- Ta4Se3S5 (Cm): r²SCAN+D3(BJ) unit-cell volume 489.8 Å³, number of atoms in the cell 24
- rhombohedral As3Se4 (R-3m): r²SCAN+rVV10 unit cell volume (hexagonal axes) 477.1 Å³, number of atoms in the cell 21
- monoclinic ordered Zr0.5Ti0.5O2 (P2_1): DFT-PBEsol unit cell volume 126.6 Å³, number of atoms in the cell 12, volume per atom 10.55 Å³
- TiO2 (P42/nmc): PBE+U unit cell volume 61.61 Å³, number of formula units Z 2
- HgGaBr (P3m1): vdW-DF-cx conventional cell volume (Z = 1) 85.26 Å³, volume per atom 28.42 Å³
- monoclinic CdBi2Te2Se2 (C2): DFT-r2SCAN volume of the unit cell (14 atoms) 449.2 Å³
- monoclinic RbCrTi4O10 (Cm): DFT-r2SCAN unit cell volume (32 atoms) 409.9 Å³, volume per atom 12.81 Å³
- orthorhombic B4NP2As (Pmm2): SevenNet-l3i5+D3(BJ) (machine-learned potential) conventional cell volume (8 atoms) 120.0 Å³